At the r2SCAN+rVV10 level, Zr3Pt (space group Pm-3n) shows a cell volume of 159.5 Å³, a number of atoms in the cell of 8 and a volume per atom of 19.94 Å³. At the r2SCAN level, WNb2Mo3Co7 (space group R3m) (remark: doubtful) shows a cell volume (hexagonal axes) of 514.4 Å³ and a number of atoms in the cell of 39.